{"formula": "F-43m AgI (110) covered by Fm-3m CaO (100), fit 2", "xc": "r²SCAN+rVV10 with HSE06 band edges", "valence offset (film less substrate) [eV]": -0.442, "conduction offset (film less substrate) [eV]": 2.59}
{"formula": "orthorhombic ClInO3Se", "sg": "Pbca", "xc": "r²SCAN+rVV10", "mean Bader charge (In) [e]": 1.98, "mean Bader charge (Se) [e]": 2.14, "mean Bader charge (Cl) [e]": -0.61, "mean Bader charge (O) [e]": -1.17}
{"formula": "cubic MnSTe", "sg": "F-43m", "xc": "r²SCAN shifted to the HSE06 gap", "refractive index at long wavelengths": 4.62, "electronic permittivity": 21.4, "refractive index at 589 nm": 3.34, "onset of direct absorption at 1 per μm [eV]": 0.77, "computed onset above band gap [eV]": 0.40, "onset of direct absorption at 10 per μm [eV]": 0.93}
{"formula": "Cs6Ta5ReOCl4F30", "sg": "P1", "xc": "the Bethe-Salpeter equation (on r²SCAN's bands)", "binding energy of the lowest singlet exciton by the Bethe-Salpeter equation [eV]": 3.100, "height of the lowest singlet exciton above the lowest triplet [meV]": 586.1, "separation of the lowest singlet from the first that isn't dark [meV]": 3073}
{"formula": "alpha-quartz-type GaAsO4", "sg": "P3121", "xc": "r²SCAN+D3", "computed band gap [eV]": 4.2}
{"formula": "Pt(001) on HfO2(101) (tetragonal zirconia structure)", "xc": "r²SCAN+rVV10", "spacing [Å]": 1.67}
{"formula": "monoclinic AsAuGe", "sg": "C2", "xc": "r2SCAN", "elastic constant (C11) [GPa]": 79.9, "elastic constant (C12) [GPa]": 52.7, "elastic constant (C13) [GPa]": 67.9, "elastic constant (C22) [GPa]": 208, "elastic constant (C23) [GPa]": 65.1, "elastic constant (C33) [GPa]": 152}
{"formula": "hexagonal In3LaPt2", "sg": "P6/mmm", "xc": "r2SCAN", "reflectance (450 nm) [%]": 42, "reflectance (550 nm) [%]": 49, "reflectance (633 nm) [%]": 57, "reflectance (650 nm) [%]": 57}
{"formula": "orthorhombic SiTe4Zr", "sg": "Cmc2_1", "xc": "r²SCAN+rVV10", "bulk over shear modulus": 1.41, "longitudinal sound speed [km/s]": 3.11, "transverse sound speed [km/s]": 1.88, "mean sound speed [km/s]": 2.08, "Debye temperature [K]": 201, "minimum lattice thermal conductivity [W/(m K)]": 0.40}
{"formula": "monoclinic B3H12NaZn", "sg": "P2_1/c", "xc": "r2SCAN", "quadrupole coupling size (Zn) [MHz]": 21.1, "highest NQR line (Zn) [MHz]": 6.19}
{"formula": "monoclinic N6YZr5", "sg": "C2/m", "case": "neutral interstitial H, supercell of 36 atoms", "xc": "WC", "density of states within about 0.4 eV of the Fermi level [states/eV per atom]": 0.300}
{"formula": "orthorhombic PbSe", "sg": "Cmcm", "case": "electron carriers", "xc": "HSE06+SOC", "highest power factor over relaxation time (with a coefficient of at least 100 microvolt per K, 300 K) [×10¹⁰ W/(m K² s)]": 15}